We ran r2SCAN+U+rVV10 on CsMnI2Br (I4cm) and found that its density of states effective mass for electrons is 0.48 m_0, its NC (300 K) is 8.4e+18 cm⁻³, its splitting between the lowest CB and the next like-spin CB is 0.61 eV, its mh* is 1.1 m_0, its hole DOS mass mdh is 6.2 m_0 and its valence-band effective DOS at 300 K is 3.8e+20 cm⁻³.
When Pr on Ca's site in Ca3Al2Si3O12 (Ia-3d) is calculated with r2SCAN with HSE06 band edges, the full width at half maximum of the emission band at 300 K for hole capture at charge 0 is 0.64 eV.